Computed values

| formula | space group | theory | result |
|---|---|---|---|
| In2AlNSb2 | I-4m2 | rSCAN | cell volume (Z = 2) 308.0 Å³ |
| ordered InTe0.5Se0.5 | P-6m2 | vdW-DF2 | cell volume 299.6 Å³; number of atoms in the cell 8; volume per atom 37.45 Å³ |
| SnGeSe2 | Fd-3m | PBEsol | cell volume 1519 Å³; number of formula units Z 16 |
| ordered Hg0.75Zn0.25Te | Pmm2 | r2SCAN | cell volume 269.6 Å³; number of atoms in the cell 8 |
| ZrTaAl4 | F-43m | PBEsol | cell volume (24 atoms) 392.0 Å³ |
| Ag3NbS4 | P-43m | PBE | cell volume 226.4 Å³; number of formula units Z 1 |
| BaSrTi2O6 | P4/mmm | MACE-MPA-0+D3(BJ) (machine-learned potential) | cell volume (10 atoms) 124.4 Å³; volume per atom 12.44 Å³ |
| LuFe2Co3 | P6/mmm | r2SCAN | cell volume (6 atoms) 82.74 Å³ |
| HfTaSe4 | C2/m | r²SCAN+rVV10 | cell volume 281.9 Å³; number of formula units Z 2 |
| RbRhP | P4/nmm | vdW-DF3-opt2 | cell volume 167.3 Å³; number of atoms in the cell 6 |
| FeAl2Cl8 | C2/m | r²SCAN+U+rVV10 | cell volume (22 atoms) 556.6 Å³ |
| V2Mn | I4/mmm | MACE-MPA-0 (machine-learned potential) | cell volume 74.49 Å³; number of formula units Z 2; volume per atom 12.42 Å³ |